| Formula | Space group | Case | Theory | Remark | Result |
|---|---|---|---|---|---|
| pseudowollastonite-type barium metagermanate | C2/c | Ge_i center | r²SCAN with HSE06 band edges | further charges may be stable | unpaired electrons (charge +4) 0.00; unpaired electrons (charge +2) 0.00; unpaired electrons (charge +1) 1; unpaired electrons (charge 0) 0.00; unpaired electrons (charge -3) 1 |
| YZrB4 | P6/mmm | - | DFT (r2SCAN) | - | mean interband ε2 from 800 to 2500 nm 7.1 |
| AgPS | Pnma | holes | HSE06 + spin-orbit coupling | - | highest power factor over relaxation time (300 K) 4.3 ×10¹⁰ W/(m K² s); highest power factor over relaxation time (600 K) 12 ×10¹⁰ W/(m K² s); highest power factor over relaxation time (900 K) 21 ×10¹⁰ W/(m K² s) |
| La2PdIn2 | C2/m | - | DFT (r2SCAN) | - | field gradient Vzz (Pd) -14.5 ×10²¹ V/m²; field gradient's asymmetry (Pd) 0.72; quadrupole coupling size (Pd) 231 MHz; highest NQR line (Pd) 64.0 MHz |
| Cd2ZnS2Te | P3m1 | ε_[1-100] = -0.75%, uniaxial | HSE12s | - | calculated band gap 0.52 eV |
| LaPtGe2 | P21/m | - | DFT (PBEsol) | - | lattice constant a 4.363 Å; lattice constant b 4.405 Å; lattice constant c 8.871 Å |
| PtAg8 | I4/mmm | - | DFT (r2SCAN) | - | shear modulus 36 GPa; Young's modulus 97 GPa |
| erbium oxyorthosilicate (Er2SiO5) | P21/c | T = 600 K | DFT (r2SCAN) | - | frequency below which heat is carried in 100 nm grains (50%) 62 cm-1; frequency below which heat is carried in 100 nm grains (90%) 415 cm-1 |
| YCrWO6 | P-31c | - | r²SCAN+U | - | field gradient Vzz (W) 8.65 ×10²¹ V/m²; field gradient's asymmetry (W) 0.00; field gradient Vzz (O) -2.51 ×10²¹ V/m²; field gradient's asymmetry (O) 0.80; quadrupole coupling size (O) 1.55 MHz; highest NQR line (O) 0.425 MHz |
| Ir2ZnAl | P4/mmm | - | DFT (r2SCAN) | metallic, and in good metals electrons carry most of the heat | electronic thermal conductivity by Wiedemann Franz at 300 K 250 W/(m K); bulk over shear modulus 1.96; longitudinal sound speed 5.26 km/s; transverse sound speed 2.90 km/s; mean sound speed 3.23 km/s; Debye temperature 405 K; minimum lattice thermal conductivity 1.1 W/(m K) |
| CdGaON | Pca21 | - | DFT (r2SCAN) | - | Frohlich coupling (hole) 1.5; Frohlich coupling (electron) 0.50 |
| RbCoC4O4 | I-4 | - | PET-OMat-S (machine-learned potential) | - | shear modulus (Hill average) 6.65 GPa; Young's modulus (Hill average) 14.25 GPa; elastic constant C11 31.97 GPa; elastic constant C12 -8.08 GPa; elastic constant C13 3.24 GPa; elastic constant C33 3.95 GPa |
| ordered SnTe0.5Se1.5 | Pm | T = 300 K | r²SCAN+rVV10 | - | cubic forces at classical thermal displacements percent of harmonic 18; four phonon percent of heat carrying phonons scattering 5; tunnelling percent of conductivity 2 |
| KMgSbTe | P4/nmm | - | DFT (r2SCAN) | - | contrast of the reflectance between polarisations at 555 nm 63 points |
| La2Au3InGa4 | P-4m2 | - | DFT (r2SCAN) | - | mean Bader charge (La) 1.60 e; mean Bader charge (Au) -1.26 e; mean Bader charge (In) 0.06 e; mean Bader charge (Ga) 0.13 e |
| La2NiPdN | P4/mmm | - | DFT (r2SCAN) | - | interband ε2 (0.5 eV) 22; interband ε2 (0.75 eV) 20; interband ε2 (1 eV) 14; interband ε2 (1.25 eV) 12; interband ε2 (1.5 eV) 15; interband ε2 (2 eV) 19 |
| MgCdZn2Se4 | I-42m | Li on Cd's site, in the growth that favours it most | r²SCAN+rVV10 with HSE06 band edges | further charges may be stable | formation energy with Fermi level at valence band top (charge +1) 1.53 eV; formation energy with Fermi level at valence band top (charge 0) 0.96 eV; formation energy with Fermi level at valence band top (charge -1) 1.40 eV |
| Y2BeO4 | Pnma | - | DFT (r2SCAN) | - | shear modulus 64.3 GPa; Young's modulus 163 GPa; Poisson ratio 0.27; density 4.58 g/cm³; hydrostatic bulk modulus 111 GPa; universal anisotropy index 0.59 |
| C15H13Cl3LuN3O | P-1 | - | r²SCAN+rVV10 | - | field gradient Vzz (Lu) 5.43 ×10²¹ V/m²; field gradient's asymmetry (Lu) 0.64; quadrupole coupling size (Lu) 458 MHz; highest NQR line (Lu) 93.9 MHz; field gradient Vzz (O) -14.5 ×10²¹ V/m²; field gradient's asymmetry (O) 0.63 |
| Cd2SnGeAs4 | I-42m | - | r²SCAN+rVV10 | - | states at Fermi level with spin-orbit coupling 0.05 per eV per atom |
| MgPd6Al | P4/mmm | - | hybrid DFT (HSE06) | - | calculated band gap 0.00 eV |
| Ba2HfTaS6 | R-3m | - | DFT (r2SCAN) | - | plasma frequency 0.37 eV; rms Fermi velocity 1.49 ×10⁵ m/s; resistivity times mean free path 592 ×10⁻¹⁶ Ω m²; lowest plasma frequency 0.31 eV; highest plasma frequency 0.40 eV; resistivity times mean free path along best axis 504 ×10⁻¹⁶ Ω m² |
| In3GaAlN5 | R3m | - | PET-OMat-S (machine-learned potential) | - | lowest optical phonon at the zone centre (negative if imaginary) 60.00 cm⁻¹ |
| Ce4FeO10 | P2/c | - | r²SCAN+U | - | magnetic moment 0.00 μB per atom |